First-principles data

[r2SCAN+SOC] BaSnV2O8 (C2/m, #12), hole transport: S (300 K, doping 1e+18 cm⁻³) = 658 uV/K, S (300 K, doping 1e+19 cm⁻³) = 460 uV/K, S (300 K, doping 1e+20 cm⁻³) = 266 uV/K, S (300 K, doping 1e+21 cm⁻³) = 101 uV/K
[DFT-PBEsol] Ir4SbAs3Se4 (R3, #146): volume = 18.0 A^3/atom